formula & space group & theory & CIE L* & CIELAB red-green coordinate a* & b* & CIELAB chroma C* \\
\hline
ScRhZn & Cmcm, #63 & r²SCAN & 75 & 0.00 & 6 & 6 \\
MgCoB & P4/nmm, #129 & r²SCAN & 80 & -3 & 10 & 10 \\
CoZnGe & P4/nmm, #129 & r²SCAN & 71 & 2 & -7 & 7 \\
Pt$_3$Ag & P4/mmm, #123 & r²SCAN & 87 & 0.00 & 5 & 5 \\
YHf$_4$Zn$_5$ & P4/mmm, #123 & r²SCAN & 79 & 0.00 & 2 & 2 \\
CaPd$_2$Au & P4/mmm, #123 & r²SCAN & 76 & 3 & 2 & 4 \\
Ca$_2$Cu$_3$Al$_5$ & Ibam, #72 & r²SCAN & 81 & 6 & 11 & 12 \\
Hf$_2$RuPd & Fm$\bar{3}$m, #225 & r²SCAN & 69 & 9 & 1 & 9 \\
Ba$_2$Pd$_4$PtSb$_3$ & P$\bar{4}$m2, #115 & r²SCAN & 75 & -6 & 16 & 17 \\
Ag5Ga3 & P-4m2 & r²SCAN & 88 & 0.00 & -1 & 1 \\
CaMg$_3$Ga$_2$ & Immm, #71 & r²SCAN & 85 & 0.00 & 0.00 & 0.00 \\
Mg$_2$PdGa$_2$ & C2/m, #12 & r²SCAN & 84 & 2 & 5 & 5 \\
Ta$_{12}$P$_7$ & P$\bar{6}$, #174 & r²SCAN & 80 & 2 & 3 & 4 \\
Ca3Au2Zn2P4 & P-3m1 & r²SCAN & 71 & -4 & 0.00 & 4 \\
Cu$_3$AuSn & P2$_1$3, #198 & r²SCAN & 90 & 0.00 & 12 & 12 \\
AgGa$_4$Al$_3$ & C2/m, #12 & r²SCAN & 94 & 0.00 & 0.00 & 1 \\
ordered YSe$_{0.25}$S$_{0.75}$ & Pm$\bar{3}$m, #221 & r²SCAN & 89 & -5 & 36 & 36 \\
Ba$_3$Ga$_2$Ge$_4$ & C2/m, #12 & r²SCAN & 70 & -1 & -3 & 3 \\
Mg3Rh4Sn4 & Immm & r²SCAN & 77 & 0.00 & 4 & 4 \\
LaRuSi & P4/nmm, #129 & r²SCAN & 74 & -3 & 6 & 6 \\
Y$_3$Ir$_2$Cu$_2$Si$_4$ & Immm, #71 & r²SCAN & 72 & 1 & 8 & 8 \\
ZrTiCu & I4mm, #107 & r²SCAN & 83 & -4 & -1 & 4 \\
Nb$_2$NiSe$_4$S$_2$ & C2/m, #12 & r2SCAN+rVV10 & 68 & 0.00 & 3 & 3 \\
CuSbF$_6$ & P$\bar{3}$1c, #163 & r²SCAN & 62 & 25 & 97 & 100 \\
Zr$_2$FeRh & P4/mmm, #123 & r²SCAN & 76 & 1 & 2 & 2 \\
TmIr$_3$B$_2$ & P6/mmm, #191 & r²SCAN & 80 & -3 & 9 & 9 \\
Mg$_4$NiBi & C2/c, #15 & r²SCAN & 80 & 0.00 & -1 & 1 \\
La$_2$AlSb$_4$ & P$\bar{4}$m2, #115 & r2SCAN+rVV10 & 71 & -2 & -6 & 6 \\
Ho$_2$CuGe$_6$ & Amm2, #38 & r²SCAN & 83 & 0.00 & 2 & 2 \\
MnNi$_4$ & Immm, #71 & r²SCAN & 82 & 3 & -1 & 3 \\
RhPt$_3$Sb$_4$ & P2/m, #10 & r²SCAN & 83 & 0.00 & 7 & 7 \\
Y$_3$Ag$_5$Zn$_6$ & Immm, #71 & r²SCAN & 84 & 2 & 6 & 6 \\